When Pd15Al16 (Fm-3m) is calculated with DFT-r2SCAN, the magnetization M is 0.00 Bohr magnetons per atom.
We ran DFT-r2SCAN on LuTiGe (I4/mmm) and found that its magnetization M is 0.57 Bohr magnetons per atom.
We ran r2SCAN+rVV10 on Rb4CrAsP2 (I4/m) and found that its magnetization M is 0.25 Bohr magnetons per atom.
When Y2O2(C4O4) (C2/m) is calculated with r2SCAN+rVV10, the magnetization M is 0.00 Bohr magnetons per atom.
When ZrRhBi (F-43m) is calculated with DFT-r2SCAN, the magnetization M is 0.00 Bohr magnetons per atom.
When KOH·2H2O (P42mc) is calculated with r2SCAN+rVV10, the magnetization M is 0.00 Bohr magnetons per atom.
We ran HSEsol on ordered Mg0.5Zn0.5Be2N2 (P-3m1) and found that its magnetization M is 0.00 Bohr magnetons per atom.
We ran DFT-r2SCAN on Mg6COF6 (Fm-3m) and found that its magnetization M is 0.00 Bohr magnetons per atom.
When FrMnF3 (P63/mmc) is calculated with r2SCAN+U, the magnetization M is 0.00 Bohr magnetons per atom.
When ScCo3B2 (P6/mmm) is calculated with DFT-r2SCAN, the magnetization M is 0.00 Bohr magnetons per atom.
When ordered SrHf0.5Ti0.5O3 (I4/m) is calculated with DFT-r2SCAN, the magnetization M is 0.00 Bohr magnetons per atom.
We ran r2SCAN+rVV10 on ThGaBi (Cmcm) and found that its magnetization M is 0.00 Bohr magnetons per atom.
We ran r2SCAN+U on KLaFeO3Cl (P4/nmm) and found that its magnetization M is 0.00 Bohr magnetons per atom.
We ran DFT-r2SCAN on Sr2Si(CN2)4 (I-4) and found that its magnetization M is 0.00 Bohr magnetons per atom.
We ran DFT-PBEsol on A15 V3Ge (Pm-3n) (on the lattice of V3Si) and found that its magnetization M is 0.00 Bohr magnetons per atom.
We ran r2SCAN+rVV10 on TaWSe (P4/nmm) and found that its magnetization M is 0.00 Bohr magnetons per atom.
When Ag2AlSiO4 (P1) is calculated with DFT-r2SCAN, the magnetization M is 0.00 Bohr magnetons per atom.
We ran r2SCAN+rVV10 on YGaS2 (R-3m) and found that its magnetization M is 0.00 Bohr magnetons per atom.
We ran DFT-r2SCAN on sodium chromium disulfide (Fd-3m) and found that its magnetization M is 0.75 Bohr magnetons per atom.
We ran DFT-r2SCAN on Ni4CdIn (F-43m) and found that its magnetization M is 0.24 Bohr magnetons per atom.
We ran DFT-r2SCAN on Pr3AgO6 (P-1) (remark: 4f moments left out) and found that its magnetization M is 0.00 Bohr magnetons per atom.
When SrAg (Cmcm) is calculated with DFT-PBE, the magnetization M is 0.00 Bohr magnetons per atom.
We ran DFT-r2SCAN on MnCo6Pt (P4/mmm) (+1.5% biaxial strain in the (100) plane, other dimensions held) and found that its magnetization M is 1.87 Bohr magnetons per atom.
When Sr2Ga2I (R-3m) is calculated with DFT-r2SCAN, the magnetization M is 0.00 Bohr magnetons per atom.
When ZnSeO3 (P21/c) is calculated with DFT-r2SCAN, the magnetization M is 0.00 Bohr magnetons per atom.
When LiCdInF6 (P-31c) is calculated with DFT-r2SCAN, the magnetization M is 0.00 Bohr magnetons per atom.
We ran DFT-r2SCAN on TbMgNiH4 (P213) (remark: 4f moments left out) and found that its magnetization M is 0.00 Bohr magnetons per atom.
We ran DFT-r2SCAN on Pd3In2S2 (R-3m) and found that its magnetization M is 0.00 Bohr magnetons per atom.
We ran r2SCAN+rVV10 on Na2Sn2S3 (C2/c) and found that its magnetization M is 0.00 Bohr magnetons per atom.
When K2SiTe3 (Cmc21) is calculated with DFT-r2SCAN, the magnetization M is 0.00 Bohr magnetons per atom.
We ran r2SCAN+rVV10 on K6Si2OS6 (P21/c) and found that its magnetization M is 0.00 Bohr magnetons per atom.
We ran DFT-PBE on TiCuIn (F-43m) and found that its magnetization M is 0.00 Bohr magnetons per atom.